| Formula | Symmetry | Method | Result |
|---|---|---|---|
| PbB2ZrO6 | R-3 | PET-OMAD-S (machine-learned potential) | cell volume (hexagonal axes) 368.9 Å³; number of atoms in the cell 30 |
| B2 CoAl | Pm-3m | PET-OMAD-S (machine-learned potential) | volume of the unit cell (Z = 1) 22.47 Å³ |
| CaUTe2 | P4/mmm | PBE | cell volume (4 atoms) 112.0 Å³ |
| MoAlN2 | P3m1 | PET-OMat-S (machine-learned potential) | unit cell volume (4 atoms) 45.26 Å³ |